| compound | symmetry | case | theory | reflectance (589 nm) [%] | optical constant n at 589 nm | extinction coefficient κ (λ = 589 nm) | optical constant n at 193 nm | extinction coefficient κ (λ = 193 nm) |
|---|---|---|---|---|---|---|---|---|
| orthorhombic Ni₂Pd₂Si | Cmmm | superlattice, 1/1 stacking | SOGGA | 58.15 | 2.500 | 3.412 | 1.329 | 1.743 |